r2SCAN gives GeSi5P4 in C2/m a magnetic moment of 0.00 μB per formula unit. PBEsol gives inverse Heusler Mn<sub>2</sub>RuSn (remark: other calculations of this phase find no net moment) a magnetic moment of 6.06 μB per formula unit. r2SCAN predicts that Mg3Fe8Cd in R3m has a magnetic moment of 20.41 μB per formula unit. r2SCAN predicts that Zr<sub>3</sub>Cd in Pm-3m has a magnetic moment of 0.00 μB per formula unit.